First-principles data

With PBEsol, we obtain for intermetallic LuIn3 [Pm-3m, cubic] a cell volume (Z = 1) of 91.78 Å³.

With OFR2, we obtain for Mg2SnGe2O8 [C2/m, monoclinic] a cell volume V of 284.3 Å³, a number of atoms in the cell of 26 and a volume per atom of 10.93 Å³.

Calculations on intermetallic RuAl7 [P4/mmm, tetragonal] with PET-OMAD-S (machine-learned potential) yield a unit cell volume of 120.5 Å³ and a number of formula units Z of 1.

Calculations on dhcp palladium [P63/mmc, hexagonal] with PET-MAD-S 1.6 (machine-learned potential) yield a unit cell volume of 59.77 Å³ and a number of atoms in the cell of 4.